CaZnAsH (R-3m) by HSE06 → volume of the unit cell (hexagonal axes) 433.3 Å³, number of formula units Z 6
RuNi (P4/mmm) by WC → unit cell volume (2 atoms) 24.02 Å³
MgAs4O8 (P-1) by GGA-PBEsol (remark: doubtful: two programs disagree under PBEsol) → unit cell volume (13 atoms) 185.1 Å³
Sc4RuZn (P4/mmm) by r²SCAN → unit cell volume 121.8 Å³, number of atoms in the cell 6
Y2Pt12Si7 (P-3) by r²SCAN → conventional cell volume 332.2 Å³, number of atoms in the cell 21, volume per atom 15.82 Å³
AlCu (P-6m2) by BLYP → unit-cell volume 28.73 Å³, number of formula units Z 1, volume per atom 14.36 Å³
YNbO4 (I41/amd) by GGA-PBEsol → unit cell volume (24 atoms) 344.6 Å³
Cu16CdZn7Si7PoTe32 (Cm) by HSEsol → unit-cell volume (Z = 2) 3406 Å³
α-Sc by MACE-MPA-0 (machine-learned potential) → unit-cell volume (2 atoms) 48.63 Å³
SrCuSeF (P4/nmm) by GGA-PBEsol → unit cell volume (Z = 2) 141.2 Å³
PtSbAs (P2_13) by r²SCAN → cell volume V 245.4 Å³, number of formula units Z 4
2-MnP4 (P-1) by PBE+D3 → unit cell volume (10 atoms) 141.4 Å³, volume per atom 14.14 Å³
PbTiO3 (Pbam) by HSE06 → volume of the unit cell (Z = 4) 244.8 Å³, volume per atom 12.24 Å³
Sn4SSe3 (Pm) by r2SCAN+rVV10 → unit cell volume 213.6 Å³, number of formula units Z 1
CeCu2Se3 (P2_1/m) by r2SCAN+rVV10 → unit cell volume 268.0 Å³, number of formula units Z 2, volume per atom 22.33 Å³
Ti3WRu3Co (P4mm) by r²SCAN → cell volume V (Z = 1) 113.8 Å³
Cs3In3P2 (R-3m) by r²SCAN → volume of the conventional unit cell (hexagonal axes) 809.5 Å³, number of formula units Z 3
K2CdO2 (I4/mmm) by r²SCAN → unit cell volume (Z = 2) 213.1 Å³
Ti3WGe8 (Amm2) by r²SCAN → unit cell volume (Z = 2) 389.5 Å³
Sc2Mn2Ni3Rh (Fmmm) by GGA-PBEsol → volume of the conventional unit cell (32 atoms) 437.0 Å³, volume per atom 13.66 Å³
BaTiSe3 (Pm-3m) by r²SCAN → volume of the unit cell (Z = 1) 129.1 Å³
Sr3CaCl8 (I4/mmm) by LDA → unit cell volume 615.6 Å³, number of formula units Z 2
Y4GaAsSe2 (P2/m) by r²SCAN → unit cell volume 198.5 Å³, number of atoms in the cell 8
NaMnF3 (Pm-3m) by PET-OMat-S (machine-learned potential) → unit-cell volume 74.28 Å³, number of atoms in the cell 5